Computed values

* PdSi2P3 in Imm2: r2SCAN reflectivity (450 nm) 46 %, reflectivity (550 nm) 42 %, reflectivity (633 nm) 36 %, reflectivity (650 nm) 36 %
* Sc8CO3N4 in R-3m: r2SCAN reflectivity (450 nm) 21 %, reflectivity (550 nm) 19 %, reflectivity (633 nm) 11 %, reflectivity (650 nm) 9 %
* Sc2AuSe in Cmcm: r2SCAN reflectivity (450 nm) 28 %, reflectivity (550 nm) 37 %, reflectivity (633 nm) 46 %, reflectivity (650 nm) 46 %
* Ti5TaNb2 in Cm: r2SCAN reflectivity (450 nm) 54 %, reflectivity (550 nm) 53 %, reflectivity (633 nm) 54 %, reflectivity (650 nm) 55 %
* YAg4 in I4/m: r2SCAN reflectivity (450 nm) 56 %, reflectivity (550 nm) 62 %, reflectivity (633 nm) 65 %, reflectivity (650 nm) 65 %
* CaPtAs in P-6m2: r2SCAN reflectivity (450 nm) 30 %, reflectivity (550 nm) 53 %, reflectivity (633 nm) 54 %, reflectivity (650 nm) 52 %
* ScHf7Zr2 in Cmmm: r2SCAN reflectivity (450 nm) 51 %, reflectivity (550 nm) 55 %, reflectivity (633 nm) 55 %, reflectivity (650 nm) 56 %
* Y6BiP2Te3 in C2/m: r2SCAN+rVV10 reflectivity (450 nm) 31 %, reflectivity (550 nm) 28 %, reflectivity (633 nm) 30 %, reflectivity (650 nm) 29 %
* VW2Ru9 in P4/mmm: r2SCAN reflectivity (450 nm) 66 %, reflectivity (550 nm) 69 %, reflectivity (633 nm) 66 %, reflectivity (650 nm) 67 %
* Sc4MgPd3 in P4/mmm: r2SCAN reflectivity (450 nm) 33 %, reflectivity (550 nm) 36 %, reflectivity (633 nm) 46 %, reflectivity (650 nm) 49 %
* ordered BaIn1.5Ga2Al0.5 in P-4m2: r2SCAN reflectivity (450 nm) 64 %, reflectivity (550 nm) 60 %, reflectivity (633 nm) 59 %, reflectivity (650 nm) 59 %
* Ba4YNb3O12 in Im-3m: r2SCAN reflectivity (450 nm) 11 %, reflectivity (550 nm) 9 %, reflectivity (633 nm) 5 %, reflectivity (650 nm) 4 %
* TiAu4In in Pmmm: r2SCAN reflectivity (450 nm) 58 %, reflectivity (550 nm) 54 %, reflectivity (633 nm) 57 %, reflectivity (650 nm) 58 %
* K3Cd4F12 in Im-3: r2SCAN reflectivity (450 nm) 2 %, reflectivity (550 nm) 0.0 %, reflectivity (633 nm) 1 %, reflectivity (650 nm) 2 %
* LaNi4Au in F-43m: r2SCAN reflectivity (450 nm) 54 %, reflectivity (550 nm) 61 %, reflectivity (633 nm) 63 %, reflectivity (650 nm) 63 %
* Sr2Sn3 in Immm: r2SCAN reflectivity (450 nm) 51 %, reflectivity (550 nm) 49 %, reflectivity (633 nm) 46 %, reflectivity (650 nm) 46 %
* Ba3Bi4O12 in Im-3m: r2SCAN reflectivity (450 nm) 12 %, reflectivity (550 nm) 9 %, reflectivity (633 nm) 7 %, reflectivity (650 nm) 6 %
* Sr2Ni3ZnGe4 in P-4m2: r2SCAN reflectivity (450 nm) 36 %, reflectivity (550 nm) 45 %, reflectivity (633 nm) 56 %, reflectivity (650 nm) 57 %
* Ca7Al13 in P-3m1: r2SCAN reflectivity (450 nm) 59 %, reflectivity (550 nm) 58 %, reflectivity (633 nm) 55 %, reflectivity (650 nm) 55 %
* Mg5Pt6Sb in Immm: r2SCAN reflectivity (450 nm) 52 %, reflectivity (550 nm) 54 %, reflectivity (633 nm) 58 %, reflectivity (650 nm) 59 %
* TiNb2P in Cmcm: r2SCAN reflectivity (450 nm) 52 %, reflectivity (550 nm) 56 %, reflectivity (633 nm) 54 %, reflectivity (650 nm) 54 %
* Y2MgAu3Al4 in P-4m2: r2SCAN reflectivity (450 nm) 46 %, reflectivity (550 nm) 45 %, reflectivity (633 nm) 45 %, reflectivity (650 nm) 46 %
* ZrRh2Al5 in I4/mmm: r2SCAN reflectivity (450 nm) 51 %, reflectivity (550 nm) 48 %, reflectivity (633 nm) 53 %, reflectivity (650 nm) 53 %
* MgPdPt6 in P4/mmm: r2SCAN reflectivity (450 nm) 65 %, reflectivity (550 nm) 72 %, reflectivity (633 nm) 74 %, reflectivity (650 nm) 75 %
* Ni7Zn2Ga3 in Fmmm: r2SCAN reflectivity (450 nm) 41 %, reflectivity (550 nm) 57 %, reflectivity (633 nm) 63 %, reflectivity (650 nm) 63 %
* SrNiAs in I41md: r2SCAN reflectivity (450 nm) 34 %, reflectivity (550 nm) 44 %, reflectivity (633 nm) 52 %, reflectivity (650 nm) 53 %
* CaY2Cu2AgIn3 in Amm2: r2SCAN reflectivity (450 nm) 50 %, reflectivity (550 nm) 55 %, reflectivity (633 nm) 56 %, reflectivity (650 nm) 56 %
* Y3Ir2Ga in P4/mmm: r2SCAN reflectivity (450 nm) 43 %, reflectivity (550 nm) 47 %, reflectivity (633 nm) 59 %, reflectivity (650 nm) 61 %
* LaPdAuSn in P63mc: r2SCAN reflectivity (450 nm) 37 %, reflectivity (550 nm) 42 %, reflectivity (633 nm) 43 %, reflectivity (650 nm) 43 %
* Nb4InC2Se in P-6m2: r2SCAN reflectivity (450 nm) 48 %, reflectivity (550 nm) 46 %, reflectivity (633 nm) 50 %, reflectivity (650 nm) 52 %
* Co3PtTe8 in C2/m: r2SCAN+rVV10 reflectivity (450 nm) 49 %, reflectivity (550 nm) 56 %, reflectivity (633 nm) 53 %, reflectivity (650 nm) 53 %
* Mg2Ni3Rh in R-3m: r2SCAN reflectivity (450 nm) 59 %, reflectivity (550 nm) 64 %, reflectivity (633 nm) 63 %, reflectivity (650 nm) 63 %